Computed values

* BaCuCrTe3 (space group Cmcm): r²SCAN+rVV10 minimum Cu–Te interatomic distance 2.58 Å, minimum Cr–Te interatomic distance 2.83 Å, minimum Ba–Te interatomic distance 3.49 Å
* Cu2AlSe3 (space group Cc): r2SCAN minimum Cu–Se interatomic distance 2.37 Å, minimum Al–Se interatomic distance 2.38 Å
* Y7Ru2Te2 (space group Imm2): r2SCAN minimum Y–Ru interatomic distance 2.83 Å, minimum Y–Te interatomic distance 3.13 Å
* CrPt4Cu3 (space group I4/mmm): r2SCAN minimum Pt–Cu interatomic distance 2.65 Å, minimum Cr–Pt interatomic distance 2.66 Å
* LaSc4 (space group I4/m): r2SCAN closest Sc–Sc contact distance 3.24 Å, minimum La–Sc interatomic distance 3.33 Å
* MnOF (space group Pm): r²SCAN+U minimum Mn–O interatomic distance 1.85 Å, minimum Mn–F interatomic distance 2.01 Å
* Cs2Mn3Cl8 (space group C2/m): r²SCAN+U+rVV10 minimum Mn–Cl interatomic distance 2.51 Å, minimum Cs–Cl interatomic distance 3.33 Å
* MnPt15Cu4 (space group P4/mmm): r2SCAN minimum Pt–Cu interatomic distance 2.73 Å, closest Pt–Pt contact distance 2.73 Å, minimum Mn–Pt interatomic distance 2.74 Å
* LiBaNpF8 (space group P1): r²SCAN+U minimum Li–F interatomic distance 1.85 Å, minimum Np–F interatomic distance 2.07 Å, minimum Ba–F interatomic distance 2.62 Å
* AuCl (space group P42/ncm): r²SCAN+rVV10 minimum Au–Cl interatomic distance 2.33 Å
* La3Ag2Ga9 (space group Immm): r2SCAN closest Ga–Ga contact distance 2.56 Å, minimum Ag–Ga interatomic distance 2.66 Å, minimum La–Ga interatomic distance 3.21 Å
* LiCePa2Se4 (space group P2/m): r2SCAN minimum Li–Se interatomic distance 2.83 Å, minimum Pa–Se interatomic distance 2.91 Å, minimum Ce–Se interatomic distance 2.93 Å
* C4H4CdN4O6 (space group P21/c): r²SCAN+rVV10 minimum C–H interatomic distance 1.08 Å, minimum O–N interatomic distance 1.23 Å, minimum C–N interatomic distance 1.33 Å, minimum Cd–N interatomic distance 2.32 Å
* Sc5Ru4Pd (space group P4/mmm): r2SCAN minimum Sc–Ru interatomic distance 2.71 Å, minimum Sc–Pd interatomic distance 2.85 Å
* BaPd4Ga6 (space group P-6m2): r2SCAN minimum Pd–Ga interatomic distance 2.59 Å, minimum Ba–Ga interatomic distance 3.33 Å
* LaIrSiP (space group P4/nmm): r2SCAN minimum Si–P interatomic distance 2.23 Å, minimum Ir–Si interatomic distance 2.39 Å, minimum La–P interatomic distance 2.99 Å